crystal & symmetry & method & remark & result \\
\hline
Sr$_{2}$Rh$_{3}$O$_{8}$ & C2/m, No. 12 & r2SCAN meta-GGA & - & cell volume V (Z = 2) 355.2 Å³; volume per atom 13.66 Å³ \\
SrAgAs & P6$_{3}$/mmc, No. 194 & PET-OMat-S+D3(BJ) (machine-learned potential) & - & unit cell volume (Z = 2) 145.1 Å³ \\
Sr$_{3}$Mn$_{2}$O$_{7}$ & I4/mmm, No. 139 & r2SCAN meta-GGA & - & unit-cell volume 288.0 Å³; number of formula units Z 2 \\
Ru$_{4}$TaNb$_{3}$C$_{6}$ & P1, No. 1 & HSE06 hybrid DFT & - & cell volume V 163.2 Å³; number of formula units Z 1; volume per atom 11.66 Å³ \\
Sn$_{4}$GeSi$_{7}$ & Cm, No. 8 & r2SCAN meta-GGA & - & unit cell volume (Z = 2) 597.1 Å³; volume per atom 24.88 Å³ \\
Ti$_{4}$NbW$_{3}$Cu$_{4}$ & P-1, No. 2 & DFT (PBEsol) & - & unit-cell volume 347.8 Å³; number of atoms in the cell 24 \\
MoSeTe & P-3m1, No. 164 & rev-vdW-DF2 & - & cell volume V (Z = 2) 137.2 Å³ \\
CdO & P42/mnm & PET-MAD-S 1.6 (machine-learned potential) & - & volume of the unit cell (8 atoms) 135.4 Å³; volume per atom 16.93 Å³ \\
CaMnFeAs2 & I-4m2 & SevenNet-l3i5 (machine-learned potential) & doubtful: it relaxed to a cell whose proportions differ from the given one's by over 8% & unit cell volume 172.1 Å³; number of atoms in the cell 10 \\
La$_{2}$RuSe & P4/mmm, No. 123 & r2SCAN meta-GGA & - & unit cell volume (Z = 1) 107.7 Å³ \\
SnTe$_{2}$ & I4/mcm, No. 140 & r²SCAN+rVV10 & - & unit cell volume 379.1 Å³; number of atoms in the cell 12 \\
Be$_{3}$B$_{2}$O$_{6}$ & C2, No. 5 & r2SCAN meta-GGA & - & volume of the conventional unit cell 152.0 Å³; number of formula units Z 2 \\
Ba2CuO3 & Immm & HISS & - & cell volume V (Z = 2) 201.9 Å³; volume per atom 16.82 Å³ \\
orthorhombic LaGaO$_{3}$ & - & r²SCAN+rVV10 & - & volume of the unit cell 234.2 Å³; number of formula units Z 4 \\
HgBr & I4/mmm, No. 139 & r²SCAN+rVV10 & - & unit cell volume 238.9 Å³; number of atoms in the cell 8 \\
C$_{2}$H$_{6}$Te$_{2}$ & P2$_{1}$2$_{1}$2$_{1}$, No. 19 & r²SCAN+rVV10 & - & cell volume 565.5 Å³; number of formula units Z 4 \\